trigonal molybdenum rhenium gallium carbide MoReGaC (P-3m1) by PBEsol+DMFT => electronic specific heat coefficient 8.980 mJ/(mol K²)
monoclinic Nb9Te2S3 (P21/m) by r2SCAN meta-GGA => E_above_hull 2 meV per atom, E_coh 5.76 eV atom⁻¹, D(E_F) 0.49 per eV per atom, Sommerfeld parameter γ from the bare DOS at E_F 16.0 mJ/(mol K²), density 7.33 g/cm^3, energy of formation including the spin-orbit interaction -0.662 eV atom⁻¹